DFT results

1. LiO2 (space group Fm-3m): RPA@r2SCAN energy relative to the Pnnm structure 932.0 meV/atom